According to HSE06, Zr2CS MAX phase (space group P63/mmc) has a density of states within about 0.2 eV of the Fermi level of 0.182 states/eV per atom.
According to PET-MAD-S 1.6+D3(BJ) (machine-learned potential), Ba2HFI2 (space group P-4m2) has a shear modulus (Hill average) of 17.34 GPa, a Young's modulus (Hill average) of 43.78 GPa, an elastic constant C11 of 57.45 GPa, an elastic constant C12 of 21.39 GPa, an elastic constant C13 of 23.11 GPa and an elastic constant C33 of 34.48 GPa.
According to r2SCAN+U, MnNbCl6 (space group P-31c) has a formation energy of -1.54 eV per atom.
According to r2SCAN, Li2HgSiS3Te (space group Cm) has a lowest optical phonon at the zone centre (negative if imaginary) of 31.77 cm⁻¹.
According to r2SCAN+rVV10, PuBr4 (space group C2/c) has a hole mass (at 2° from [101]) of 1.3 m_e, a hole mass (along b) of 4.1 m_e and a hole mass (at 28° from the normal to the ab plane) of 30 m_e.
At the r2SCAN+D3(BJ) level, C5H14ClN3 (space group P21/c) shows a calculated smallest direct gap of 4.931 eV.
At the PBEsol level, a (001)-oriented RhCo2 surface (space group P4/nmm) (10.4 Å thick) shows a net magnetic moment of 1.37 μB per atom.
At the HSE06 level, LaAuAlGa2 (space group Imm2) shows a formation energy of -0.76 eV per atom.
According to HSE06, LaAlO3 (space group Imma) (with the lattice vectors of YAlO3) (remark: without LO-TO splitting) has a highest zone-center phonon frequency of 860 cm⁻¹.
According to LDA, ZnO (space group P63mc) has a volume of 11.5 Å³ per atom.
At the r2SCAN+rVV10 level, AgReCl4 (space group P-1) shows a mean Bader charge (Ag) of 0.64 e, a mean Bader charge (Re) of 1.35 e and a mean Bader charge (Cl) of -0.50 e.
At the r2SCAN with spin–orbit coupling level, holes in BiGeTe3 (space group C2/m) (remark: The undoped crystal's own electrons and holes change the coefficient by 10 μV/K or more up to 10²⁰ per cm³ at 300 K, up to 10²¹ at 600 K and up to 10²¹ at 900 K, and the second set's often at heavier doping and lower temperature too. Those values, of which some even have their sign reversed, hang on the overlap, and on giving electrons and holes the same relaxation time. r2SCAN can close a real gap. HSE06 gives these bands no gap) shows a Seebeck coefficient at 600 K (doping 1e+21 per cm³) of 73 μV/K.
According to r2SCAN, Li2BaSbP (space group I4mm) has a formation energy of -0.94 eV per atom.
At the r2SCAN+rVV10 level, Cs2Sc4S5 (space group P-1) (nonmagnetic calculation) shows a density of 2.89 g/cm³, a cohesive energy of 4.94 eV/atom and a states at Fermi level of 0.423 per eV per atom.
According to r2SCAN, Li6Gd(BO3)3 (space group P21/c) (at a temperature of 300 K) has a lattice thermal conductivity of 1.9 W/(m K), an isotopically pure lattice thermal conductivity of 1.9 W/(m K), a lattice thermal conductivity in 100 nm grains of 1.6 W/(m K), a lattice thermal diffusivity of 0.70 mm²/s, an isochoric heat capacity of 2.71 MJ/(m³ K) and a heat capacity weighted anharmonic linewidth percent of frequency of 5.7.
According to r2SCAN+rVV10, Ba8GaN2 (space group C2/m) has an elastic constant (C44) of 5.0 GPa, an elastic constant (C55) of 5.1 GPa, an elastic constant (C66) of 3.1 GPa, an elastic constant (C15) of 0.7 GPa, an elastic constant (C25) of -0.5 GPa and an elastic constant (C35) of 0.6 GPa.
According to r2SCAN+rVV10, SrBiAuTe3 (space group P21/m) has an elastic constant (C44) of 15.8 GPa, an elastic constant (C55) of 15.6 GPa, an elastic constant (C66) of 32.8 GPa, an elastic constant (C15) of -3.1 GPa, an elastic constant (C25) of -1.6 GPa and an elastic constant (C35) of -0.2 GPa.
At the HSE06 level, Cu2CdSiSSe3 (space group Cm) (+1.6% uniaxial strain along [100], other dimensions held) shows a lowest optical phonon at the zone centre (negative if imaginary) of 52.09 cm⁻¹.
At the r2SCAN level, LuFe4B (space group P6/mmm) shows a formation energy of -0.19 eV per atom.
Experiment gives CuSbS2 (Pnma) a band gap of 1.5 eV (direct, p-type). According to evGW@r2SCAN, CuSbS2 (space group Pnma) (at 3 gigapascals) has a calculated band gap of 1.42 eV.
At the r2SCAN level, Co62Zr17Fe14Ni7 metallic glass (remark: a learned potential made the glass) shows a density of 8.22 g/cm³.
According to r2SCAN, Zr3Ag4Zn2 (space group I4/mmm) has a shear modulus of 30 GPa and a Young's modulus of 81 GPa.
According to r2SCAN, B2O3 (space group P212121) has an electrons per atom (filled shells, B 2p) of 1.1, a band centre from the valence band top (filled shells, B 2p) of -6.14 eV, an electrons per atom (filled shells, O 2p) of 4.9 and a band centre from the valence band top (filled shells, O 2p) of -3.96 eV.
According to r2SCAN with HSE06 band edges, the interface between Ag3Sn and AlGaN2 (10-10) (remark: this method failed its lab check) has an electron barrier of 2.12 eV and a hole barrier of 2.06 eV.